MACE-MPA-0 (machine-learned potential) run on Ru4GeSi3 (R3) finished: volume of the conventional unit cell (hexagonal axes) = 325.3 Å³, number of formula units Z = 3
MACE-MPA-0 (machine-learned potential) run on Fe4Co3Ni (I4/mmm) finished: cell volume V = 187.0 Å³, number of formula units Z = 2
GGA-PBEsol run on Ta-Nb-Ru-Pt compound TaNbRu5Pt (Pmm2, No. 25) finished: conventional cell volume = 115.7 Å³, number of atoms in the cell = 8
GGA-PBE run on Ba2Be2O3Te (R32, No. 155) finished: unit cell volume (hexagonal axes) = 517.2 Å³, number of atoms in the cell = 24, volume per atom = 21.55 Å³
r²SCAN run on Ti3Ir2NiGa2Si (Amm2) finished: volume of the unit cell (Z = 2) = 257.1 Å³
GGA-PBEsol run on Au2Ge2BiSb (Pm, No. 6) finished: volume of the unit cell (Z = 1) = 133.6 Å³, volume per atom = 22.27 Å³
PET-OMat-S (machine-learned potential) run on CoRuHf3Si4 (cobalt ruthenium hafnium silicide) (Cm, No. 8) finished: conventional cell volume = 281.5 Å³, number of formula units Z = 2
PBE+U run on Gd-Ir-Sn compound Gd4IrSn (F-43m, No. 216) finished: conventional cell volume (Z = 16) = 2671 Å³, volume per atom = 27.82 Å³